DFT results

| Crystal | Space group | Functional | Average volume per atom [Å³ per atom] |
|---|---|---|---|
| MoCr5 | Cmmm | DFT-LDA | 12 |